DFT results

According to r²SCAN+rVV10, La3SnTe2 [C2/c] has a DOS(EF) (with SOC) of 0.37 per eV per atom. According to DFT-r2SCAN, SrRhPb [C2/m] has a DOS(EF) (with SOC) of 0.45 per eV per atom. According to DFT-r2SCAN, Hf4AlGeC2 [P-6m2] has a DOS(EF) (with SOC) of 0.35 per eV per atom. According to DFT-r2SCAN, Sr2IrAl2 [R-3m] has a DOS(EF) (with SOC) of 0.63 per eV per atom. According to DFT-r2SCAN, La2Au3Ga [Imm2] has a DOS(EF) (with SOC) of 0.72 per eV per atom. According to r²SCAN+rVV10, Cs5NpSe6 [C2/m] has a DOS(EF) (with SOC) of 0.72 per eV per atom. According to DFT-r2SCAN, U4TiO4Se4 [C2/m] has a DOS(EF) (with SOC) of 0.63 per eV per atom. At the DFT-r2SCAN level, ScCoSn [Cmcm] shows a DOS(EF) (with SOC) of 0.58 per eV per atom. According to DFT-r2SCAN, Mg4Pt5In [P4/mmm] has a DOS(EF) (with SOC) of 0.25 per eV per atom. According to r²SCAN+rVV10, Hg2HfCl5 [P-1] has a DOS(EF) (with SOC) of 0.06 per eV per atom. According to DFT-r2SCAN, Ti2MnIr2AgGa2 [P-4m2] has a DOS(EF) (with SOC) of 0.51 per eV per atom. At the DFT-r2SCAN level, Hf2RhAu [P4/mmm] shows a DOS(EF) (with SOC) of 0.78 per eV per atom. According to DFT-r2SCAN, Y6Au5Ga [Immm] has a DOS(EF) (with SOC) of 0.52 per eV per atom. According to DFT-r2SCAN, Ta6AlSi [Pm-3] has a DOS(EF) (with SOC) of 1.29 per eV per atom and an E_coh (SOC) of 6.89 eV per atom. At the r²SCAN+rVV10 level, vacancy-ordered double perovskite rubidium hexaiodopalladate(IV) shows a DOS(EF) (with SOC) of 0.08 per eV per atom. At the r²SCAN+rVV10 level, Sr2Ca4Sb3F2 [I4/mmm] shows a DOS(EF) (with SOC) of 0.45 per eV per atom. At the DFT-r2SCAN level, Ba2Au2Zn3 [C2/m] shows a DOS(EF) (with SOC) of 0.63 per eV per atom. At the DFT-r2SCAN level, SrCaSn2 [Pmc2_1] shows a DOS(EF) (with SOC) of 0.38 per eV per atom. At the r²SCAN+rVV10 level, Ba2Ag3ZnBi4 [P-4m2] shows a DOS(EF) (with SOC) of 0.19 per eV per atom. At the DFT-r2SCAN level, HfTaMnRu [P4mm] shows a DOS(EF) (with SOC) of 0.17 per eV per atom and an E_coh (SOC) of 6.14 eV per atom. At the DFT-r2SCAN level, MnCo3Pt12 [P4/mmm] shows a DOS(EF) (with SOC) of 0.83 per eV per atom and an E_coh (SOC) of 5.14 eV per atom. At the r²SCAN+rVV10 level, AgTaNbS4 [P3m1] shows a DOS(EF) (with SOC) of 0.36 per eV per atom. According to DFT-r2SCAN, Li3Ce3PuS8 [R-3m] has a DOS(EF) (with SOC) of 0.86 per eV per atom. At the r²SCAN+rVV10 level, Bi8Te9 [R-3m] shows a DOS(EF) (with SOC) of 0.07 per eV per atom.